## ZrV2O6 in Pbcn
r2SCAN+U results
largest site-resolved magnetic moment: 0.78 μB
magnetisation μ0M: 0.25 T
lowest energy among non-FM spin configurations, referenced to FM: 1 meV per magnetic atom

## ScCo2 in P6_3/mmc
r2SCAN results
largest site-resolved magnetic moment: 1.69 μB
magnetisation μ0M: 0.69 T
magnitude of the spin polarisation P at the Fermi energy: 47 %
lowest energy among non-FM spin configurations, referenced to FM: 66 meV per magnetic atom